Crystal  Symmetry  System  Method  Heat-carrier mean free path (median) [nm]  Median group velocity of heat-carrying phonons [km s⁻¹]  κ-weighted median phonon relaxation time [ps]
SrZnNi(PO$_{4}$)$_{2}$  P$\bar{1}$, triclinic  at 300 K  r2SCAN+U  36  3.0  9.3
PdV$_{2}$O$_{6}$  C2/c, monoclinic  at 600 K  r2SCAN  2.8  2.7  1.2
Ge$_{3}$TeSe$_{2}$  P3m1, trigonal  at 600 K  r2SCAN+rVV10  3.7  1.7  2.1
CdBeTe$_{2}$  I$\bar{4}$2d, tetragonal  at 300 K  r2SCAN+rVV10  160  1.9  83
Ca$_{4}$SnS$_{5}$  I4, tetragonal  at 300 K  r2SCAN  12  2.7  5.0
BaS$_{2}$ (barium disulfide)  I4/mcm, tetragonal  at 300 K  r2SCAN+rVV10  26  2.3  9.2
Ag3Mg2PtO6  C2/m  at 600 K  r2SCAN  46  2.9  16
BaSrSi4  Pnma  at 300 K  r2SCAN  21  2.4  8.5
BeS (beryllium sulfide)  P6$_{3}$mc, hexagonal  at 600 K  r2SCAN  51  4.6  11
V2O3  P-1  at 600 K  r2SCAN+U  15  3.9  3.5
Y2(CN2)3  C2/m  at 300 K  r2SCAN  38  3.5  9.1
Ba$_{4}$Mn$_{3}$TiO$_{12}$  R$\bar{3}$m, rhombohedral  at 600 K  r2SCAN+U  20  3.0  5.4
AgGaSiS4  I-4  at 300 K  r2SCAN  77  2.2  32
NaBeSb  P6$_{3}$/mmc, hexagonal  at 300 K  r2SCAN  34  2.6  12
GeAs2O7  P-1  at 300 K  r2SCAN  37  3.1  12
Zn$_{3}$CoAl$_{8}$O$_{16}$  P$\bar{4}$m2, tetragonal  at 300 K  r2SCAN+U  100  4.6  21